Computed values

orthorhombic GaAlN2 (space group Pmc2_1)
functional: r²SCAN
ΔHf: -1.1 eV/atom